DFT results

Cs₄Pt₃O₃(TeO₃)₂ (P31m, trigonal); DFT-HSE06; theoretical band gap: 2.2 eV